Calculated properties

We ran HSE06 hybrid DFT on TaMo$_{4}$ [I4/m, no. 87] and found that its density of states within about 0.2 eV of the Fermi energy is 0.374 states/eV per atom.
We ran HISS on Hf2Zr2C [P4/mmm] (remark: doubtful) and found that its density of states within about 0.2 eV of the Fermi energy is 1.034 states/eV per atom.
We ran r2SCAN meta-GGA on GaGeBi [R$\bar{3}$m, no. 166] and found that its density of states within about 0.2 eV of the Fermi energy is 0.135 states/eV per atom.
When Y$_{2}$Co$_{5}$P$_{2}$ [P4/mmm, no. 123] is calculated with PBEsol+SOC, the density of states within about 0.2 eV of the Fermi energy is 0.645 states/eV per atom, the largest local spin magnetic moment μ$_{spin}$ is 0.434 μ_B and the maximum on-site orbital magnetic moment (absolute value) is 0.034 μ_B.
When CeGa2 [P6/mmm] is calculated with BLYP+SOC, the density of states within about 0.2 eV of the Fermi energy is 2.309 states/eV per atom, the largest local spin magnetic moment μ$_{spin}$ is 0.600 μ_B and the maximum on-site orbital magnetic moment (absolute value) is 0.422 μ_B.
When Pd$_{4}$AgSn [C2/m, no. 12] is calculated with HSE06 hybrid DFT, the density of states within about 0.2 eV of the Fermi energy is 0.294 states/eV per atom.
We ran r2SCAN meta-GGA on a (110)-oriented Rh$_{5}$CoAl$_{4}$ surface [P4/mmm, no. 123] (4.2-Å-thick slab) and found that its density of states within about 0.2 eV of the Fermi energy is 0.570 states/eV per atom, its spin polarization near the Fermi level is -20.25 % and its largest local spin magnetic moment μ$_{spin}$ is 2.248 μ_B.
We ran optB86b-vdW on LaSc$_{2}$Ni [P4/mmm, no. 123] and found that its density of states within about 0.2 eV of the Fermi energy is 1.190 states/eV per atom and its average Fermi velocity is 2.979 10⁵ m/s.